1. Pt2CoGa (I4/mmm): r2SCAN (remark: metallic, and in good metals electrons carry most of the heat) K/G 2.62, longitudinal elastic wave velocity (vl) 4.56 km s⁻¹, transverse sound velocity 2.30 km s⁻¹, vm 2.57 km s⁻¹, ΘD 318 K, κ_min 0.88 W/m-K
2. La2MgAu4Ge3 (P-4m2): r2SCAN (remark: metallic, and in good metals electrons carry most of the heat) K/G 2.42, longitudinal elastic wave velocity (vl) 3.77 km s⁻¹, transverse sound velocity 1.94 km s⁻¹, vm 2.18 km s⁻¹, ΘD 234 K, κ_min 0.55 W/m-K